DFT results

Mo2Tc (I4/mmm)
functional: r2SCAN
cell volume per atom: 15 A^3/atom

MnPt2Zn (I4/mmm)
functional: r2SCAN
interband ε2 at 0.5 eV: 17
interband ε2 at 0.75 eV: 21
interband ε2 at 1 eV: 51
interband ε2 at 1.25 eV: 52
interband ε2 at 1.5 eV: 36
interband ε2 at 2 eV: 28